Computed values

Ba₃Co₂O₅ (Immm) by PBE+U -> magnetic moment per formula unit 0.00 μB
CuVOTe (P4/nmm) by PBE (remark: another spin order may be lower) -> magnetic moment per formula unit 2.09 μB
LiMg₂Zr₄Cu (P4/mmm) by r2SCAN -> magnetic moment per formula unit 0.00 μB
Bi₂NiO₆ (P4₂/mnm) by HSE06 -> magnetic moment per formula unit 0.00 μB
UB₂ (P6/mmm) by r2SCAN (remark: the magnetic order is undecided) -> magnetic moment per formula unit 1.20 μB
Fe₃CrO₆ (C2) by r2SCAN+U -> magnetic moment per formula unit 2.0 μB
A15 Nb₃Ir by r2SCAN -> magnetic moment per formula unit 0.00 μB
Sr2FeSb2O6 (I4/mmm) by r2SCAN -> magnetic moment per formula unit 0.00 μB
LiIrGe₄ (I4/mcm) by r2SCAN -> magnetic moment per formula unit 0.00 μB
Tl2IBr (P4/mmm) by r2SCAN+rVV10 -> magnetic moment per formula unit 0.00 μB
Hf₂VSe₆ (C2/m) by r2SCAN+rVV10 -> magnetic moment per formula unit 1.19 μB
CaSb2 (P21/m) by r2SCAN -> magnetic moment per formula unit 0.00 μB